DFT results

BiCrF8 [C2/c]; r2SCAN+U (remark: the magnetic order is undecided); maximum on-site magnetic moment 2.42 Bohr magnetons; volume magnetization μ_0M 0.20 T; energetic preference for ferromagnetism over the lowest-lying alternative ordering 0.0 meV per magnetic atom
tetragonal KMn2CuAs2 [I4/mmm, no. 139]; DFT-r2SCAN; maximum on-site magnetic moment 4.04 Bohr magnetons; volume magnetization μ_0M 0.00 T; energetic preference for ferromagnetism over the lowest-lying alternative ordering -388 meV per magnetic atom